Calculated properties

MACE-MPA-0 (machine-learned potential) run on C1 Mo2 N3 Nb2 (space group P3m1) finished: volume of the unit cell = 85.30 Å³, number of atoms in the cell = 8, volume per atom = 10.66 Å³
r2SCAN run on orthorhombic lithium aluminum hexafluoride finished: volume of the unit cell = 374.8 Å³, number of formula units Z = 4, volume per atom = 9.370 Å³
r2SCAN run on Ir1 Pt3 Si4 Sr2 (space group P-4m2) finished: volume of the unit cell = 179.6 Å³, number of formula units Z = 1, volume per atom = 17.96 Å³
r2SCAN run on Na3YBi2 (space group P-3m1) finished: volume of the unit cell (Z = 1) = 167.6 Å³
r2SCAN run on B8 Ga4 Ti7 (space group P-6m2) finished: volume of the unit cell = 222.3 Å³, number of atoms in the cell = 19, volume per atom = 11.70 Å³
SevenNet-0 (machine-learned potential) run on Ca1 O6 Ru1 Sr2 (space group I4/m) finished: volume of the unit cell = 281.0 Å³, number of formula units Z = 2, volume per atom = 14.05 Å³
r2SCAN run on ordered ZnSe0.8S0.2 (space group R3m) finished: volume of the unit cell (hexagonal axes, 30 atoms) = 663.0 Å³, volume per atom = 22.10 Å³
r2SCAN run on C3 Si1 (space group Pmma) finished: volume of the unit cell = 64.19 Å³, number of atoms in the cell = 8, volume per atom = 8.024 Å³
LDA run on RuCuAl (space group F-43m) finished: volume of the unit cell = 171.8 Å³, number of formula units Z = 4, volume per atom = 14.32 Å³
r2SCAN run on Au2 Ga1 In1 Te4 (space group I-42m) finished: volume of the unit cell (16 atoms) = 507.6 Å³, volume per atom = 31.72 Å³
HSEsol run on zinc-blende gallium mononitride (space group F-43m) finished: volume of the unit cell (Z = 4) = 89.04 Å³, volume per atom = 11.13 Å³
r2SCAN run on Ca2 Fe2 N5 Ta1 (space group P2_1/c) finished: volume of the unit cell = 560.8 Å³, number of formula units Z = 4, volume per atom = 14.02 Å³
SevenNet-0 (machine-learned potential) run on Cu2 Ir1 Ni1 (space group Cm) finished: volume of the unit cell (8 atoms) = 98.91 Å³, volume per atom = 12.36 Å³
LDA run on SiGe5Sb8 (space group Pm) finished: volume of the unit cell = 408.5 Å³, number of formula units Z = 1, volume per atom = 29.18 Å³
r2SCAN run on Ba9 O2 Pd6 (space group R3) finished: volume of the unit cell (hexagonal axes) = 1547 Å³, number of atoms in the cell = 51
r2SCAN run on Ca2 Ga1 N3 Sn1 (space group P-1) finished: volume of the unit cell (14 atoms) = 213.2 Å³
GFN1-xTB (tight binding) run on rock-salt PbSe (space group Fm-3m) finished: volume of the unit cell (8 atoms) = 208.3 Å³
r2SCAN run on Cd4 Gd1 Li4 (space group I4/mmm) finished: volume of the unit cell (18 atoms) = 358.6 Å³
PBE+U run on Mn3Ni4AgO12 (space group R-3) finished: volume of the unit cell (hexagonal axes) = 595.2 Å³, number of formula units Z = 3
PBE run on tungsten monophosphide (space group P6_3mc) finished: volume of the unit cell = 65.55 Å³, number of atoms in the cell = 4
r2SCAN+rVV10 run on Ce2 Mn1 Rb2 Se6 (space group C2/m) finished: volume of the unit cell = 705.1 Å³, number of formula units Z = 2
PBEsol run on BaLaTi2N5 (space group P4/mmm) finished: volume of the unit cell (9 atoms) = 125.1 Å³
PBE run on diboron trioxide (space group I2_13) finished: volume of the unit cell = 329.0 Å³, number of atoms in the cell = 20
PBEsol run on Pd2PtSn (space group P4/mmm) finished: volume of the unit cell (4 atoms) = 63.20 Å³